Calculated properties

At the HSE12s level, GaNi2PtSc4 (R-3m) shows a volume of 17.1 Å³/atom. According to r²SCAN+rVV10, NbZrSe4 (P2/m) has a volume of 23.6 Å³/atom. According to DFT-r2SCAN, Pd6BH2 (C2/m) has a volume of 11.4 Å³/atom. According to PET-MAD-S 1.6+D3(BJ) (machine-learned potential), CsCa2NaCl6 (R3) has a volume of 29.1 Å³/atom. At the r²SCAN+U level, NpCs2Cl4F2 (I4/mmm) shows a volume of 32.1 Å³/atom. According to DFT-r2SCAN, a random alloy of PdSi0.25Sn0.75 (Pnma) has a volume of 18.4 Å³/atom. According to r²SCAN+U+rVV10, MnKICl2 (P2_1/m) has a volume of 31.8 Å³/atom. At the DFT-r2SCAN level, Pd9Cr2V (P4/mmm) shows a volume of 14.7 Å³/atom.